{"formula": "orthorhombic BeHg₂O₃", "sg": "Imm2", "xc": "DFT (r2SCAN)", "cell volume [Å³]": 156.2, "number of formula units Z": 2}
{"formula": "orthorhombic Mg₅In", "sg": "Amm2", "xc": "HSEsol", "cell volume (Z = 2) [Å³]": 269.1}
{"formula": "monoclinic Mn₃F₈", "sg": "C2/m", "xc": "r²SCAN+U", "cell volume (Z = 2) [Å³]": 295.5}
{"formula": "trigonal TiSSe", "sg": "P3̄m1", "xc": "PBE+D3(BJ)", "cell volume (12 atoms) [Å³]": 234.8, "volume per atom [Å³]": 19.57}
{"formula": "trigonal Ga₂NAs", "sg": "P3m1", "xc": "MACE-MPA-0 (machine-learned potential)", "cell volume [Å³]": 69.26, "number of atoms in the cell": 4, "volume per atom [Å³]": 17.31}
{"formula": "monoclinic perovskite BiMnO₃", "sg": "C2/c", "xc": "optB88-vdW", "cell volume (40 atoms) [Å³]": 491.6, "volume per atom [Å³]": 12.29}
{"formula": "Ni2AsI", "sg": "R3m", "xc": "DFT (PBEsol)", "cell volume (hexagonal axes, 12 atoms) [Å³]": 243.7}
{"formula": "trigonal TaSeTe", "sg": "P3m1", "xc": "PBE+D3(BJ)", "cell volume (12 atoms) [Å³]": 278.3, "volume per atom [Å³]": 23.19}